Calculated properties

r2SCAN+rVV10 run on CuCsBr₂Cl (space group I4/mmm, #139) finished: electron effective mass = 0.23 m0
DFT (PBEsol) run on SnAuLaS₃ (space group Cmcm, #63) finished: electron effective mass = 0.44 m0
r2SCAN+rVV10 run on C₅H₅CoN₅O₃ (space group P1̄, #2) finished: electron effective mass = 8.00 m0
r2SCAN meta-GGA run on barium bismuthate (space group R3, #146) finished: electron effective mass = 2.80 m0